## RuNi2Si4 [R-3m]
PBEsol results
volume of the unit cell (hexagonal axes, 21 atoms): 278.0 Å³

## intermetallic W₂Mo [No. 69]
PBEsol results
volume of the unit cell: 187.2 Å³
number of formula units Z: 4

## intermetallic ZrAuAl [No. 187]
HSE06 results
volume of the unit cell (Z = 1): 55.23 Å³
volume per atom: 18.41 Å³

## manganese bismuth telluride (MnBi₂Te₄) [No. 166]
CHGNet 0.3.0+D3(BJ) (machine-learned potential) results
volume of the unit cell (hexagonal axes): 633.7 Å³
number of atoms in the cell: 21

## Li2PtAu [I4/mmm]
PBEsol results
volume of the unit cell (Z = 2): 110.5 Å³

## tin lead selenide (Sn₃PbSe₄) [No. 221]
PBEsol results
volume of the unit cell: 214.3 Å³
number of atoms in the cell: 8
volume per atom: 26.79 Å³

## CdBeSSe [P3m1]
HSE06 results
volume of the unit cell (12 atoms): 253.3 Å³

## scandium zirconium gallium carbide (Sc₂ZrGaC) [No. 123]
HSE06 results
volume of the unit cell (Z = 1): 88.88 Å³
volume per atom: 17.78 Å³

## PtNiCuAl2 [Cm]
PET-OMat-S (machine-learned potential) results
volume of the unit cell: 147.0 Å³
number of formula units Z: 2

## molybdenum vanadium carbide (Mo₂VC₂) [No. 166]
rev-vdW-DF2 results
volume of the unit cell (hexagonal axes): 166.7 Å³
number of formula units Z: 3
volume per atom: 11.12 Å³

## intermetallic Y₃ScAl₈ [No. 160]
r²SCAN results
volume of the unit cell (hexagonal axes, 36 atoms): 707.8 Å³

## indium monosulfide [No. 225]
optB88-vdW results
volume of the unit cell (Z = 4): 184.3 Å³